DFT results

crystal; theory; ΔEv (In2O3 relative to Si2CN4) [eV]; ΔEc (In2O3 relative to Si2CN4) [eV]
indium oxide (100)/Si2CN4(100) heterointerface; r²SCAN+rVV10 with HSE06 band edges; -0.39; -3.55